First-principles data

## WGeAs [#12]
DFT-r2SCAN results
total magnetic moment: 0.00 μB per formula unit

## TaRuSi [#62]
DFT-r2SCAN results
total magnetic moment: 0.00 μB per formula unit